formula & method & work of separation [J/m²] & shortest distance across [Å] & interface dipole [eV] \\
\hline
film of monoclinic Ba2ZnO3 (001) on hexagonal CuScO2 (11-20) & r2SCAN+rVV10 & 1.37 & 1.99 & -0.90 \\